[DFT (PBEsol)] ZnCuAuHf [F-43m, cubic]: cell volume V (Z = 4) = 252.0 Å³
[DFT (PBEsol)] orthorhombic InS [Pnnm]: cell volume V = 184.7 Å³, number of atoms in the cell = 8, volume per atom = 23.09 Å³
[PET-OMAD-S (machine-learned potential)] Pd3Rb2Se4 [Fddd, orthorhombic]: cell volume V = 1901 Å³, number of formula units Z = 8
[r²SCAN+D3(BJ)] MoRu2Nb3 [Amm2, orthorhombic]: cell volume V (12 atoms) = 190.1 Å³